Simulation summary

At the r²SCAN level, Cu2ZnSiSe4 (#121) (300 K) shows a cubic-to-harmonic force ratio in percent at classical thermal displacements of 21, a 4ph percentage of the scattering rate of heat-carrying modes of 14 and a coherence contribution to lattice thermal conductivity in percent of 2.